According to AMSET without the carriers' screening of phonons (r2SCAN's bands fitted to HSE06's, with spin-orbit coupling), CdSiSb2 (I-42d) has an AMSET-calculated mobility at 600 K for a hole concentration of 10¹⁹ cm⁻³ of 174 cm²/Vs.